Calculated properties

DFT (r2SCAN) predicts that Ba$_2$PdZn$_4$Ge$_3$ (P$\bar{4}$m2) has an average Bader volume per Ba atom of 25.3 Å³, an average Bader volume per Pd atom of 22.4 Å³, an average Bader volume per Zn atom of 16.5 Å³ and an average Bader volume per Ge atom of 24.6 Å³.
r2SCAN+U predicts that Sr4MnF10 (I4/m) has an average Bader volume per Sr atom of 16.1 Å³, an average Bader volume per Mn atom of 10.8 Å³ and an average Bader volume per F atom of 15.1 Å³.